According to r2SCAN, orthorhombic Zn3(VO)2(PO4)4 (space group Fmm2, orthorhombic) has a formation energy of -2.2 eV atom⁻¹.
At the PET-OMat-S+D3(BJ) (machine-learned potential) level, monoclinic In3Al2PSb4 (space group Cm, monoclinic) shows a formation energy of -0.1 eV atom⁻¹.
According to r²SCAN+rVV10, monoclinic Ca2BeAsP (space group C2/m, monoclinic) has a formation energy of -1.1 eV atom⁻¹.
According to HSE06, MoGeSi (space group P-62m) has a formation energy of 0.2 eV atom⁻¹.
According to HSE06, tetragonal PdCuZn (space group I4mm, tetragonal) (remark: doubtful: it relaxed to a cell whose proportions differ from the given one's by over 8%) has a formation energy of -0.4 eV atom⁻¹.
According to r2SCAN, tetragonal Sr2RhPt3Ga4 (space group P-4m2, tetragonal) has a formation energy of -0.9 eV atom⁻¹.
At the r²SCAN+rVV10 level, monoclinic HfS3 (space group P21/m, monoclinic) shows a formation energy of -1.4 eV atom⁻¹.
At the r2SCAN level, Sc3PtIn3Ge2 (space group P-62m) shows a formation energy of -0.7 eV atom⁻¹.
At the r²SCAN+rVV10 level, tetragonal LaMgSb2 (space group P4/nmm, tetragonal) shows a formation energy of -0.9 eV atom⁻¹.
At the r²SCAN+rVV10 level, Na3TlIn2Br6 (space group C2/m) shows a formation energy of -1.3 eV atom⁻¹.
According to PBEsol, cubic Zn3GeO (space group Pm-3m, cubic) has a formation energy of -0.1 eV atom⁻¹.
At the r2SCAN level, orthorhombic MgIn2Ru3Ir3Sn3 (space group Imm2, orthorhombic) shows a formation energy of -0.2 eV atom⁻¹.